First-principles data

* rhombohedral C3 N1 Zr4 (R-3m): DFT (PBEsol) unit cell volume (hexagonal axes) 301.0 Å³, number of formula units Z 3
* monticellite (CaMgSiO4) (Pnma): optB88-vdW unit cell volume (Z = 4) 343.6 Å³
* cubic Al1 Bi1 H6 (Fm-3m): PET-OMAD-S (machine-learned potential) unit cell volume (32 atoms) 451.0 Å³
* monoclinic Ag2 Ge1 Hg1 S2 Te2 (C2): MACE-MPA-0 (machine-learned potential) unit cell volume (Z = 2) 452.8 Å³
* AgNiF3 (Pnma): r2SCAN+U unit cell volume 243.0 Å³, number of formula units Z 4
* orthorhombic Ca1 Cu10 Hf1 (Pmmm): r2SCAN meta-GGA unit cell volume (Z = 1) 169.0 Å³, volume per atom 14.08 Å³
* hexagonal B1 Li1 (P63/mmc): r2SCAN meta-GGA unit cell volume (Z = 2) 43.20 Å³
* rhombohedral C1 N3 Ti2 Zr2 (R-3m): r2SCAN meta-GGA unit cell volume (hexagonal axes) 265.5 Å³, number of formula units Z 3, volume per atom 11.06 Å³